crystal & space group & functional & remark & alloy formation enthalpy from the C2/m parent compounds Sr5MgS6 and Sr5MgSe6 [meV per atom] \\
\hline
monoclinic Sr5MgSe4S2 & #12 & HISS & doubtful: it includes the strain energy of another functional's geometry & 7.515 \\